| Formula | Space group | System | lab value | Functional | Remark | Result |
|---|---|---|---|---|---|---|
| AlCuPdPt | Pmmm | - | - | r2SCAN | - | C$_{11}$ 250 GPa; C$_{12}$ 171 GPa; C$_{13}$ 158 GPa; C$_{22}$ 299 GPa; C$_{23}$ 138 GPa; C$_{33}$ 293 GPa |
| orthorhombic YMnAl4 | Pmma | - | - | r2SCAN | - | Y 4d contribution to N(E$_F$) in states per eV per Y atom 0.32; Mn 3d contribution to N(E$_F$) in states per eV per Mn atom 0.78; Al 3p contribution to N(E$_F$) in states per eV per Al atom 0.15 |
| Ga$_3$PtRh$_2$Sc$_3$ | P$\bar{6}$2m | - | - | r2SCAN | - | scandium 3d occupation number per atom 1.8; scandium 3d band centre (filled states only, Fermi level at zero) -2.30 eV; rhodium 4d occupation number per atom 8.4; rhodium 4d band centre (filled states only, Fermi level at zero) -2.66 eV; platinum 5d occupation number per atom 8.9; platinum 5d band centre (filled states only, Fermi level at zero) -3.98 eV |
| hexagonal GeO$_2$ | - | chlorine atom occupying an oxygen lattice site, growth conditions giving the lowest defect formation energy | - | r2SCAN with HSE06 band edges | - | defect formation energy at the valence band maximum (q = -1) 6.95 eV |
| Cmcm YGe3(010) on Fm-3m Ag(110), fit 2 | - | - | - | r2SCAN+rVV10 | - | ideal work of separation (W$_{sep}$) 2.23 J/m²; shortest interfacial contact distance 2.71 Å; contact potential difference Φ(YGe$_3$) − Φ(Ag) -1.58 eV |
| As$_3$In$_5$S$_3$ | Pmm2 | p-type conduction | - | HSE06 with spin–orbit coupling | - | Seebeck coefficient at 600 K and a carrier concentration of 1e+18 cm⁻³ 499 μV/K; Seebeck coefficient at 600 K and a carrier concentration of 1e+19 cm⁻³ 302 μV/K; Seebeck coefficient at 600 K and a carrier concentration of 1e+20 cm⁻³ 114 μV/K; Seebeck coefficient at 600 K and a carrier concentration of 1e+21 cm⁻³ 33 μV/K |
| AlAuCdTe$_3$ | Cm | - | - | r2SCAN | without LO-TO splitting | highest optical phonon frequency at Γ 322 cm-1 |
| murdochite-type Mg$_6$MnO$_8$ | - | - | - | r2SCAN+U | without scattering by spins | κ$_{ph}$,a (300 K, r2SCAN+U BTE) 16.89 W/(m K); lattice thermal conductivity along the b axis at 300 K (BTE, r2SCAN+U) 16.89 W/(m K); lattice thermal conductivity along the c axis at 300 K (BTE, r2SCAN+U) 16.89 W/(m K); lattice thermal conductivity along the most conductive direction at 300 K (BTE, r2SCAN+U) 16.89 W/(m K); average lattice thermal conductivity of the isotopically pure crystal at 300 K (BTE, r2SCAN+U) 17.39 W/(m K) |
| C$_{14}$H$_{14}$CdN$_4$S$_2$ | P2$_1$/c | - | - | r2SCAN+rVV10 | - | electron effective mass m* 6.20 m0 |
| N$_8$NbTi$_7$ | Fm$\bar{3}$m | Nb 3d core level, reference: niobium, in space group 229 | - | r2SCAN | - | XPS binding energy referenced to E$_F$ 204.13 eV; chemical shift of the core level 1.83 eV; core-level binding energy shift due to initial-state effects 1.93 eV; final-state contribution to the CLS -0.10 eV |
| Al$_2$CaO$_4$ | P2$_1$ | - | - | r2SCAN | - | distance between the nearest aluminum and oxygen atoms 1.74 Å; distance between the nearest calcium and oxygen atoms 2.31 Å |
| AlB$_2$ | P6/mmm | - | bulk modulus 170 GPa | r2SCAN | - | bulk modulus K 194 GPa |
| C$_4$Ca$_4$NNi$_3$ | C2/m | - | - | r2SCAN | - | mean atomic volume 15.3 A^3/atom |
| Ba$_3$Pt$_2$Sn$_4$ | C2/m | - | - | r2SCAN | - | Ba 5d contribution to N(E$_F$) in states per eV per Ba atom 0.38; Pt 5d contribution to N(E$_F$) in states per eV per Pt atom 0.27; Sn 5s contribution to N(E$_F$) in states per eV per Sn atom 0.032; Sn 5p contribution to N(E$_F$) in states per eV per Sn atom 0.52 |
| SrTb2Fe2O7 | P42/mnm | - | - | r2SCAN+U | - | VB1–VB2 splitting in the spin channel of the VBM 0.00 eV |
| 2H-WS2 | P63/mmc | - | - | r2SCAN+rVV10 | - | mean linear thermal expansion coefficient at 300 K within the full quasi-harmonic approximation (r2SCAN) 7.2 ppm/°C; absolute ratio of negative- to positive-Grüneisen mode contributions to thermal expansion at 300 K, calculated with r²SCAN 0.00 %; minimum principal CTE α$_{min}$ at 300 K (r2SCAN) 5.6 ppm/°C; r2SCAN linear thermal expansion coefficient (LTEC) along the direction of maximum expansion at 300 K 9.5 ppm/°C |
| C$_7$H$_5$BrN$_2$S | P$\bar{1}$ | - | - | r2SCAN+rVV10 | - | splitting of the top two valence bands 0.00 eV |
| HO$_{12}$P$_4$Sm | P$\bar{1}$ | - | - | r2SCAN | 4f levels left out | ∂E$_g$/∂p 93.0 meV/GPa; calculated band gap volume deformation potential -2.56 eV; calculated direct-gap volume deformation potential a$_V$ -2.58 eV; K 27.6 GPa |
| MnNbO$_6$P$_2$ | P1 | - | - | r2SCAN+U+rVV10 | - | crystal density 3.97 g/cm^3; signed distance to the hull of all other phases (positive above) 253 meV atom⁻¹ |
| Co$_5$Fe$_4$ | I4/mmm | - | - | r2SCAN | metallic, and in good metals electrons carry most of the heat | Pugh's ratio B/G 1.77; longitudinal sound velocity v$_L$ 6.40 km/s; transverse acoustic velocity 3.64 km/s; mean sound speed 4.04 km/s; Debye temperature T$_D$ 536 K; lower limit of lattice thermal conductivity 1.5 W/(m K) |
| HgInSSb | Cm | - | - | HSE06 | doubtful: the k-mesh, or the interpolation on it, may be too coarse | calculated E$_{gap}$ 0.16 eV |
| AsF$_6$NiRb | P3 | - | - | r2SCAN+U | - | mean atomic volume 17.0 A^3/atom |
| melt-quenched amorphous Ge–Te–S (24 at.% Ge, 44 at.% Te and 32 at.% S) | - | - | - | r2SCAN | a learned potential made the glass | DC dielectric constant 13.8 |
| HfZr4TiSi4 | P4/m | - | - | r2SCAN | - | plasma frequency ω$_p$ 2.33 eV; root mean square (RMS) electron velocity on the Fermi surface 2.65 ×10⁵ m/s; ρ$_0$ × λ 25.7 ×10⁻¹⁶ Ω m²; lowest Drude plasma frequency 2.30 eV; maximum plasma frequency 2.35 eV; resistivity–mean free path product along the best axis 25.2 ×10⁻¹⁶ Ω m² |
| KO$_5$TaTi | Pnma | - | - | r2SCAN | - | cohesive energy including spin-orbit coupling 6.46 eV/atom |
| ordered Mg$_{0.875}$Zn$_{0.125}$O | R$\bar{3}$m | - | - | revM06 | - | calculated E$_{gap}$ 7.77 eV |
| tetragonal YMn2Si2C | P4/mmm | double counting: fixed, bands: r2scan, kelvin: 600 | - | r2SCAN+DMFT at 600 K with a fixed double counting | - | magnetic-ion PDOS normalized to the total DOS at the poorer DMFT gap edge (0 when the gap is absent or determined by a wide band) 0.00 % |
| O$_{12}$Sc$_4$Zr$_3$ | P$\bar{1}$ | - | - | r2SCAN | - | C$_{11}$ 265 GPa; C$_{12}$ 150 GPa; C$_{13}$ 154 GPa; C$_{22}$ 286 GPa; C$_{23}$ 146 GPa; C$_{33}$ 284 GPa |
| Al$_2$IrNb | P4/mmm | - | - | r2SCAN | - | Nb 4d contribution to N(E$_F$) in states per eV per Nb atom 0.62; Ir 5d contribution to N(E$_F$) in states per eV per Ir atom 0.15; Al 3p contribution to N(E$_F$) in states per eV per Al atom 0.086 |
| ordered Hg$_{0.25}$Cd$_{0.75}$Te | P$\bar{4}$m2 | - | - | r2SCAN+rVV10 | - | mean Hg Bader volume 29.9 Å³; mean Cd Bader volume 24.6 Å³; mean Te Bader volume 43.3 Å³ |
| AgBr$_2$ClCs$_4$ | P2/m | - | - | r2SCAN+rVV10 | - | principal EFG component V$_{zz}$ at the Ag site 0.44 ×10²¹ V/m²; silver electric field gradient (EFG) asymmetry parameter 0.43; principal EFG component V$_{zz}$ at the Cl site -0.21 ×10²¹ V/m²; chlorine electric field gradient (EFG) asymmetry parameter 0.14; absolute value of eQV_zz/h at the chlorine nucleus 0.422 MHz; max. NQR freq. (Cl) 0.212 MHz |
| Al$_2$Pd$_8$Pt | C2/m | - | - | r2SCAN | - | plasma frequency ω$_p$ 3.20 eV; root mean square (RMS) electron velocity on the Fermi surface 2.67 ×10⁵ m/s; ρ$_0$ × λ 16.2 ×10⁻¹⁶ Ω m²; lowest Drude plasma frequency 2.87 eV; maximum plasma frequency 3.52 eV; resistivity–mean free path product along the best axis 13.5 ×10⁻¹⁶ Ω m² |